Calculated properties

* Ca11 Fe2 N10 in Cm, No. 8: DFT (r2SCAN) conventional cell volume 802.7 Å³, number of atoms in the cell 46
* Ag1 As2 Ca1 in P4/nmm, No. 129: SOGGA conventional cell volume 161.5 Å³, number of atoms in the cell 8